formula  space group  functional  result
rhombohedral TlBe2NpCl8  R-3  r²SCAN+U  hull distance 56 meV/atom; mass per unit volume 4.03 g cm⁻³
K2CdZnAs2  Ibam  r²SCAN+rVV10  hull distance 23 meV/atom; atomization energy per atom 2.38 eV atom⁻¹; mass per unit volume 4.44 g cm⁻³
triclinic C11H12Br2N2Pd  P-1  r²SCAN+rVV10  hull distance 273 meV/atom; atomization energy per atom 4.67 eV atom⁻¹; mass per unit volume 2.34 g cm⁻³
orthorhombic Pb3(B3O7)(NO3)  Pnma  DFT (r2SCAN)  hull distance 0.0 meV/atom; atomization energy per atom 5.28 eV atom⁻¹; mass per unit volume 5.94 g cm⁻³; formation energy E_f calculated with spin–orbit coupling (SOC) -1.684 eV atom⁻¹
triclinic Y4CoCr3O12  P-1  r²SCAN+U  hull distance 4 meV/atom; mass per unit volume 5.86 g cm⁻³
monoclinic C8H10K2N2Zn  C2/c  r²SCAN+rVV10  hull distance 384 meV/atom; atomization energy per atom 4.16 eV atom⁻¹; mass per unit volume 1.54 g cm⁻³
KTaTeO6  P-31c  DFT (r2SCAN)  hull distance 62 meV/atom; atomization energy per atom 5.19 eV atom⁻¹; mass per unit volume 5.15 g cm⁻³; formation energy E_f calculated with spin–orbit coupling (SOC) -2.054 eV atom⁻¹
trigonal RbBaVF6  P3m1  r²SCAN+U  hull distance 0.0 meV/atom; mass per unit volume 4.82 g cm⁻³
C12H10N4O2  P21/c  r²SCAN+rVV10  hull distance 209 meV/atom; atomization energy per atom 5.18 eV atom⁻¹; mass per unit volume 1.62 g cm⁻³
monoclinic AgCrHfS4  P2  DFT (r2SCAN)  hull distance 24 meV/atom; atomization energy per atom 4.68 eV atom⁻¹; mass per unit volume 5.39 g cm⁻³; formation energy E_f calculated with spin–orbit coupling (SOC) -1.172 eV atom⁻¹
triclinic C10H20CaN2O8S2  P-1  r²SCAN+rVV10  hull distance 114 meV/atom; atomization energy per atom 4.49 eV atom⁻¹; mass per unit volume 1.72 g cm⁻³
Sc4N2Se3  C2/m  DFT (r2SCAN)  hull distance 75 meV/atom; atomization energy per atom 5.68 eV atom⁻¹; mass per unit volume 4.30 g cm⁻³
monoclinic BaLaAlTe4  P21/m  r²SCAN+rVV10  hull distance 40 meV/atom; atomization energy per atom 4.36 eV atom⁻¹; mass per unit volume 5.45 g cm⁻³; formation energy E_f calculated with spin–orbit coupling (SOC) -1.461 eV atom⁻¹
orthorhombic Ba(H2S)(SH)2  Pmc21  r²SCAN+rVV10  hull distance 0.0 meV/atom; atomization energy per atom 3.38 eV atom⁻¹; mass per unit volume 2.62 g cm⁻³
monoclinic Rb3PuF6  P21/c  r²SCAN+U  hull distance 32 meV/atom; mass per unit volume 4.66 g cm⁻³
tetragonal RbCdClF2  P4mm  DFT (r2SCAN)  hull distance 53 meV/atom; atomization energy per atom 3.33 eV atom⁻¹; mass per unit volume 3.98 g cm⁻³